{"compound": "beta-Ga2O3", "system": "Cl–N defect pair (Cl_O–N_O)", "method": "DFT-HSE06", "remark": "shallow levels aren't counted", "q_min (most negative stable charge) [e]": 0}
{"compound": "AgZr2(PO4)3", "space_group": "R-3c", "method": "DFT-r2SCAN", "energy above hull (E_hull) [meV atom⁻¹]": 0.0, "crystal binding energy relative to isolated atoms [eV/atom]": 6.00, "density [g/cm^3]": 3.68}
{"compound": "PaUO4", "space_group": "I4_1/amd", "method": "r2SCAN+U", "energy separation between the spin-up and spin-down valence band maxima [eV]": 3.75, "absolute difference between majority- and minority-spin CBM energies [eV]": 0.19}
{"compound": "Hf3Ir2In3", "space_group": "P-62m", "method": "DFT-r2SCAN", "mean interband ε″ (800–2500 nm)": 42}
{"compound": "Pd5Au6In", "space_group": "Cmmm", "method": "DFT-r2SCAN", "unscreened Drude ħω_p [eV]": 5.77, "minimum Drude plasma frequency over polarization directions [eV]": 5.67, "plasmonic quality factor −ε1/ε2 at 633 nm": 0.53, "solar absorptivity of the opaque material [%]": 33, "T_lum (film thickness 10 nm) [%]": 31, "energy width ΔE of the hyperbolic window [eV]": 0.00}
{"compound": "Y8CoSn2", "space_group": "C2/m", "system": "119Sn Mössbauer spectroscopy", "method": "DFT-r2SCAN", "Sn isomer shift δ (vs. CaSnO3 or SnO2) [mm/s]": 1.77, "quadrupole splitting ΔEQ of Sn [mm/s]": -1.01, "Vzz(Sn) [×10²¹ V/m²]": 11.1, "tin electric field gradient (EFG) asymmetry parameter": 0.77}
{"compound": "Sc6NiBi2", "space_group": "P-62m", "method": "DFT-r2SCAN", "reflectance (λ = 450 nm) [%]": 42, "reflectance (λ = 550 nm) [%]": 40, "reflectance (λ = 633 nm) [%]": 41, "reflectance (λ = 650 nm) [%]": 41}
{"compound": "Mo6Co7", "space_group": "R-3m", "system": "(01-12) surface, ending in Mo2Co2 over Co", "method": "DFT-r2SCAN", "surface energy per unit area [J m-2]": 2.79}